With r2SCAN, we obtain for Ir$_3$Ni (space group C2/m) an energy above hull of 18 meV/atom, a cohesive energy of 6.50 eV/atom, a states at Fermi level of 0.92 per eV per atom, an unenhanced Sommerfeld coefficient of 8.68 mJ/(mol K²), a density of 19.6 g/cm³ and a formation energy with spin-orbit coupling of 0.000 eV/atom.
With r2SCAN+rVV10, we obtain for Cu3AsTe4 (space group I-42m) an energy above hull of 13 meV/atom, a cohesive energy of 3.22 eV/atom, a states at Fermi level of 0.28 per eV per atom, an unenhanced Sommerfeld coefficient of 5.28 mJ/(mol K²), a density of 6.18 g/cm³ and a formation energy with spin-orbit coupling of -0.038 eV/atom.
With r2SCAN, we obtain for NiAl:Au,In (4 Au_Ni per 10 Ni sites, 3 In_Al per 10 Al sites) (remark: it fails the test of stability) a volume change on forming from the elements of -10.1 %, a heat of formation of -0.361 eV/atom and an energy above competing phases of 0.17 eV/atom.
Calculations on D019 Ir$_3$W (space group P6$_3$/mmc) with r2SCAN, quasi-harmonic to first order, at constant pressure, with the electrons' part, if any yield a heat capacity at constant pressure at 300 K by r2SCAN of 97.6 J/(mol K).
With r2SCAN, we obtain for GaIr$_2$Nb$_2$Sb (space group I$\bar{4}$2d) a vibrational entropy (50 K) of 14.4 J/(mol K), a vibrational entropy (100 K) of 58.2 J/(mol K), a vibrational entropy (200 K) of 136.8 J/(mol K), a vibrational entropy (298 K) of 191.4 J/(mol K), a vibrational entropy (600 K) of 292.8 J/(mol K) and a vibrational entropy (1000 K) of 368.4 J/(mol K).
With r2SCAN, we obtain for Heusler AlTaRu$_2$ an energy above hull of 0.0 meV/atom, a cohesive energy of 6.87 eV/atom, a states at Fermi level of 0.01 per eV per atom, an unenhanced Sommerfeld coefficient of 0.08 mJ/(mol K²), a density of 11.73 g/cm³ and a formation energy with spin-orbit coupling of -0.836 eV/atom.
Calculations on ZrBa$_3$F$_{10}$ (space group Cmcm) with r2SCAN yield a vibrational entropy (50 K) of 43 J/(mol K), a vibrational entropy (100 K) of 127 J/(mol K), a vibrational entropy (200 K) of 283 J/(mol K), a vibrational entropy (298 K) of 400 J/(mol K), a vibrational entropy (600 K) of 629 J/(mol K) and a vibrational entropy (1000 K) of 804 J/(mol K).
With r2SCAN+rVV10, we obtain for Sn–In–Zn–O glass (20.8 at.% Sn, 12.8 at.% In, 2.9 at.% Zn and 63.6 at.% O) (remark: a learned potential made the glass) a vibrational entropy at 300 K of 2.53 k_B per atom and a zero-point energy of 65.2 meV/atom.
With PBEsol+DMFT, we obtain for Co$_3$AlGe$_2$ (space group P6/mmm) an electronic heat capacity coefficient γ of 15.060 mJ/(mol K²).
Calculations on IrCo$_2$V$_2$ (space group P4/mbm) with r2SCAN yield an energy above hull of 162 meV/atom, a cohesive energy of 5.37 eV/atom, a states at Fermi level of 0.76 per eV per atom, an unenhanced Sommerfeld coefficient of 9.00 mJ/(mol K²), a density of 11.32 g/cm³ and a formation energy with spin-orbit coupling of -0.188 eV/atom.
With r2SCAN, we obtain for Ga$_2$Zn$_6$La (space group P4/mmm) an energy above hull of 63 meV/atom, a cohesive energy of 2.34 eV/atom, a states at Fermi level of 0.24 per eV per atom, an unenhanced Sommerfeld coefficient of 5.13 mJ/(mol K²) and a density of 7.22 g/cm³.
Calculations on CoVAs (space group F$\bar{4}$3m) (temperature: 300) with self-consistent phonons (a learned potential corrected by r2SCAN, on DFT's structure as the potential relaxed it when warm) yield a vibrational entropy at 300 K by SCPH in a potential corrected to r2SCAN of 85.8 J/(mol K), a temperature from which it is stable by SCPH in a potential corrected to r2SCAN of 0.0 K and an anharmonicity σ, without zero-point motion, at 300 K by SCPH in a potential corrected to r2SCAN of 0.21.
Calculations on Ga$_2$RuSc$_8$ (space group C2/m) with r2SCAN yield an energy above hull of 36 meV/atom, a cohesive energy of 4.42 eV/atom, a states at Fermi level of 0.70 per eV per atom, an unenhanced Sommerfeld coefficient of 18.3 mJ/(mol K²) and a density of 4.30 g/cm³.
Calculations on Zn$_6$Ba$_4$F$_{19}$ (space group I23) with r2SCAN yield an energy above hull of 72 meV/atom, a cohesive energy of 4.32 eV/atom, a states at Fermi level of 0.07 per eV per atom, an unenhanced Sommerfeld coefficient of 4.9 mJ/(mol K²) and a density of 5.09 g/cm³.
With r2SCAN, we obtain for Ag5Sb (space group Cmmm) an energy above hull of 37 meV/atom, a cohesive energy of 2.78 eV/atom, a states at Fermi level of 0.27 per eV per atom, an unenhanced Sommerfeld coefficient of 3.78 mJ/(mol K²), a density of 9.82 g/cm³ and a formation energy with spin-orbit coupling of 0.039 eV/atom.
Calculations on amorphous C80B15Si5 at 2.049 g/cm³ with r2SCAN+rVV10 (remark: a learned potential made the glass) yield a vibrational entropy at 300 K of 0.871 k_B per atom and a zero-point energy of 147 meV/atom.
Calculations on SbTeSe glass (atomic ratio Sb:Te:Se = 35:30:35) with r2SCAN+rVV10 (remark: a learned potential made the glass) yield a vibrational entropy at 300 K of 5.74 k_B per atom and a zero-point energy of 19.4 meV/atom.
With r2SCAN+rVV10, we obtain for Yb$_3$P$_2$S$_8$ (space group P$\bar{3}$m1) an energy above hull of 101 meV/atom, a cohesive energy of 4.23 eV/atom, a states at Fermi level of 0.50 per eV per atom, an unenhanced Sommerfeld coefficient of 15.5 mJ/(mol K²), a density of 4.04 g/cm³ and a formation energy with spin-orbit coupling of -1.268 eV/atom.
Calculations on Ti$_3$Si (space group Pm$\bar{3}$n) with PBEsol+DMFT yield an electronic heat capacity coefficient γ of 16.680 mJ/(mol K²).
Calculations on ZrCu$_3$Te$_4$ (space group P$\bar{4}$3m) with r2SCAN+rVV10 yield an energy above hull of 68 meV/atom, a cohesive energy of 3.95 eV/atom, a states at Fermi level of 0.74 per eV per atom, an unenhanced Sommerfeld coefficient of 14.00 mJ/(mol K²), a density of 6.30 g/cm³ and a formation energy with spin-orbit coupling of -0.394 eV/atom.
Calculations on NiLaBN (space group P4/nmm) with r2SCAN yield a vibrational entropy (50 K) of 6.0 J/(mol K), a vibrational entropy (100 K) of 24.4 J/(mol K), a vibrational entropy (200 K) of 62.0 J/(mol K), a vibrational entropy (298 K) of 91.6 J/(mol K), a vibrational entropy (600 K) of 153.2 J/(mol K) and a vibrational entropy (1000 K) of 202.0 J/(mol K).
With PBEsol+DMFT, we obtain for MnReB8 (space group P2/m) (on the lattice of MnFeB8) an electronic heat capacity coefficient γ of 14.87 mJ/(mol K²).
Calculations on Ga$_3$RuFe$_2$ (space group P4/mmm) with PBEsol+DMFT yield an electronic heat capacity coefficient γ of 37.740 mJ/(mol K²).
Calculations on Hf3ZrAs4 (space group P3m1) with r2SCAN yield an energy above hull of 0.0 meV/atom, a cohesive energy of 5.73 eV/atom, a states at Fermi level of 0.30 per eV per atom, an unenhanced Sommerfeld coefficient of 5.68 mJ/(mol K²), a density of 9.64 g/cm³ and a formation energy with spin-orbit coupling of -1.198 eV/atom.